Compound  Space group  Functional  Remark  Result
Ca3NdPd4  P4/mmm  PBEsol+SOC  another spin order may be lower  magnetic moment 3.38 μB/formula unit
Mn2ZrN2  C2/m  r²SCAN+rVV10  -  total spin moment 0.00 μB per formula unit
Nb7S12  Pm  DFT (PBE)  -  magnetic moment per formula unit 0.00 μB
Cs6K6As2Te3  R-3m  DFT (PBE)  -  total magnetic moment per formula unit 0.00 μB
HgMn5Cl12  C2/m  r²SCAN+U+rVV10  -  magnetic moment per formula unit 5.00 μB
LiHfGe2  P4/nmm  DFT (r2SCAN)  -  net magnetic moment 0.00 μB per formula unit
Sr4Pd2Pt  R-3m  DFT (r2SCAN)  -  net magnetic moment 0.27 μB per formula unit
L10 NiFe  P4/mmm  DFT (PBE)  -  net magnetic moment 3.21 μB/formula unit
RbTl3U2Te6  C2/m  r²SCAN+rVV10  -  total magnetic moment per formula unit 0.00 Bohr magnetons
TaVZr2C2N2  Pm  DFT (PBEsol)  -  net magnetisation 0.50 μB per formula unit
Nb4W4CuHg  C2/m  DFT (r2SCAN)  -  magnetic moment 0.00 μB/formula unit
FeMoAl  P-3m1  LAK  not the ground state; doubtful  magnetic moment 1.97 μB/formula unit
Y6Co2Rh  C2/m  DFT (r2SCAN)  -  magnetic moment 0.27 μB per formula unit
Na2BaGaAlO2N2  P2/m  DFT-LDA  -  magnetic moment 0.00 μB per formula unit
MnGeN2  Pna2_1  r²SCANh  -  total magnetic moment 0.00 μB/formula unit
AgHgZnInS4  I-4  DFT (r2SCAN)  -  magnetic moment 0.00 μB/formula unit